With r²SCAN+rVV10, we obtain for a film of rock-salt magnesium oxide (100) on cubic yttrium oxide (110) a work of separation of 1.00 J m⁻², a shortest interfacial contact distance of 2.12 Å and a dipole potential step across the interface of 0.285 eV.
Calculations on amorphous Ge16Ag13Te42Se29 with r²SCAN+rVV10 (remark: a learned potential made the glass; its conductivities tend to be high) yield a glass-limit thermal conductivity at room temperature from Cahill's formula of 0.28 W/(m K), a Cahill-Pohl minimum thermal conductivity at high temperature of 0.29 W/(m K), a longitudinal sound speed cL of 2.40 km s⁻¹ and a S-wave velocity of 1.27 km s⁻¹.
With r²SCAN+rVV10, we obtain for Bi3Sb (Pmm2) an unscreened Drude plasma frequency ħω_p of 2.22 eV, a lowest principal unscreened plasma frequency of 1.10 eV, a lowest plasmon excitation energy of 5.14 eV, a Q_LSP (−ε′/ε″) at 633 nm of 0.41, an absorptance averaged over the solar spectrum in the opaque limit of 25 % and a visible light transmission (VLT) through a 10 nm film of 11 %.
Calculations on the Nb-Cu compound NbCu2 (P6/mmm, no. 191) with WC yield a mean atomic volume of 13.3 Å3/atom.
With r²SCAN with HSE06 band edges, we obtain for the point defect V_Si in BaSiN2 (Cmce, no. 64) a number of unpaired electrons (q = +4) of 0.00, a number of unpaired electrons (q = +3) of 1, a number of unpaired electrons (q = +2) of 0.00, a number of unpaired electrons (q = +1) of 1, a number of unpaired electrons (q = 0) of 0.00 and a number of unpaired electrons (q = -3) of 1.
Calculations on P on S's site in Ca(SCN)2 (C2/c) with r²SCAN with HSE06 band edges yield a 0–0 transition energy for electron capture starting from charge state 0 of 2.44 eV, a lattice relaxation energy for electron capture by the 0 charge state of 0.61 eV, an average vibrational quantum for electron capture by a centre of charge 0 of 102 meV, a S (Huang–Rhys, lower bound) for e⁻ capture at q = 0 of 6.0, a configuration-coordinate crossing-point barrier for electron capture by the 0 charge state of 1.36 eV and a peak photon energy emitted if electron capture by the 0 charge state is radiative of 1.82 eV.
With r²SCAN+U, we obtain for the zinc cobalt tin oxide ZnCoSnO4 (Imma, no. 74) an average phonon frequency of the Zn atoms of 178 1/cm, an average phonon frequency of the Co atoms of 217 1/cm, an average phonon frequency of the Sn atoms of 212 1/cm and an average phonon frequency of the O atoms of 451 1/cm.
With DD-RSH-CAM, we obtain for the point defect C_Sb in Ga4GeSb2Te (I-42m, no. 121) a (0/−1) acceptor level above the valence band of 0.01 eV and a (0/−1) acceptor level below the conduction band of 0.91 eV.
Calculations on RbFe3(SeO4)2(OH)6 (R-3m) with r²SCAN+U yield a net spin moment of 0.19 Bohr magnetons per atom.
Calculations on the point defect N_O in barium lanthanum palladium oxide BaLa2PdO5 (P4/mbm, no. 127) (Wyckoff site 8k, x = 0.36, y = 0.86, z = 0.24) with r²SCAN with HSE06 band edges yield a 0–0 transition energy for electron capture starting from charge state 0 of 2.43 eV, a lattice relaxation energy for electron capture by the 0 charge state of 0.75 eV, an average vibrational quantum for electron capture by a centre of charge 0 of 51 meV, a S (Huang–Rhys, lower bound) for e⁻ capture at q = 0 of 14.8 and a peak photon energy emitted if electron capture by the 0 charge state is radiative of 1.68 eV.
With DFT-r2SCAN, we obtain for the Nb-Mn-Ir compound Nb2Mn3Ir (P63/mmc, no. 194) a largest sphere-integrated spin magnetic moment of 3.05 μB and an altermagnetic stabilisation energy, min E_other − min EAM of -44 meV per magnetic atom.
Calculations on Ag2GaBSe4 (I-4) with DFT-r2SCAN yield a high-frequency dielectric constant of 7.96, an ε_ionic of 2.74, an optical index n of 2.82, a birefringence δ of 0.064, a sub-bandgap reflectance of 0.227 and an electronic polarizability volume of 29.3 Å³ per formula unit.
With DFT-r2SCAN, we obtain for the La-Co-Cu compound La8CoCu2 (C2/m, no. 12) an elastic tensor component C44 of 20.4 GPa, an elastic tensor component C55 of 7.2 GPa, an elastic tensor component C66 of 21.0 GPa, an elastic tensor component C15 of -0.8 GPa, an elastic tensor component C25 of -0.5 GPa and an elastic tensor component C35 of -5.8 GPa.
With DFT-HSE06, we obtain for the Mn-Ag-Cu-Al compound MnAgCuAl (F-43m, no. 216) an electronic density of states near the Fermi level (within about 0.2 eV) of 0.264 states/eV per atom, a spin polarization P close to the Fermi level of -20.75 % and a maximum spin magnetic moment on a single atom of 4.173 μB.
With r²SCAN shifted to the HSE06 gap, we obtain for CuAu-ordered Ga2AsP (P-4m2) a calculated blueshift of the absorption onset from the bandgap of 0.14 eV, an E_onset (direct absorption, α = 10/μm) of 2.97 eV, a linear absorption coefficient (direct transitions, 589 nm) of 1.6 per μm and a maximum theoretical PV efficiency for a 0.5-micrometer-thick absorber (direct absorption only) of 19.7 %.
Calculations on the strontium oxide SrO (P42/mnm, no. 136) (lattice fixed to that of BaO) with WC yield a lowest zone-center optical phonon frequency (negative if imaginary) of 73.82 1/cm.
With r²SCAN+D4, we obtain for TiHf3PoTe (P4mm, no. 99) a mean atomic volume of 24.8 Å3/atom.
Calculations on the (211) surface of Sc4HO2 (P-42m) with r²SCAN+rVV10 yield a surface energy of 1.09 J m⁻².
With DFT-r2SCAN, we obtain for the Y-Cu-Zn compound Y2Cu5Zn12 (R-3m, no. 166) an Y 4d partial density of states at the Fermi level per eV per Y atom of 1.14, a Cu 3d partial density of states at the Fermi level per eV per Cu atom of 0.096 and a Zn 3d partial density of states at the Fermi level per eV per Zn atom of 0.010.
With r²SCAN+rVV10, we obtain for a film of trigonal samarium oxysulfide (0001) on rock-salt holmium nitride (100) a work of separation of 1.48 J m⁻², a shortest interfacial contact distance of 2.17 Å and a dipole potential step across the interface of 0.267 eV.
Calculations on C12H8MnN10 (P-1, no. 2) with r²SCAN+rVV10 yield a distance to the convex hull of 323 meV atom⁻¹, a cohesive energy of 5.12 eV per atom and a ρ_calc of 1.65 g cm⁻³.
With r²SCAN with HSE06 band edges, we obtain for the point defect Ga_i in indium gallium oxide InGa3O6 (Cm, no. 8) (at the allowed chemical potentials that minimize its formation energy) (remark: further charges may be stable; The perfect crystal gains by a distortion that a defect or a carrier set off in another calculation, so it is probably unstable at 0 K, and these numbers are for the undistorted form) a defect formation enthalpy with the Fermi energy at midgap of -2.54 eV.
With DFT-r2SCAN, we obtain for the yttrium scandium selenide YSc2Se (Cmcm, no. 63) a n(Y 4d) per atom summed over filled states of 2.2, an yttrium 4d band centre (filled states only, Fermi level at zero) of -1.40 eV, a n(Sc 3d) per atom summed over filled states of 1.9, a scandium 3d band centre (filled states only, Fermi level at zero) of -1.18 eV, a n(Se 4p) per atom summed over filled states of 4.6 and a selenium 4p band centre (filled states only, Fermi level at zero) of -5.13 eV.
With PET-MAD-S 1.6 (machine-learned potential), we obtain for the point defect Y_i^0 in Y4SbAsSe2 (P2/m, no. 10) (pure-element reservoirs, 32-atom supercell) a formation energy of 4.52 eV.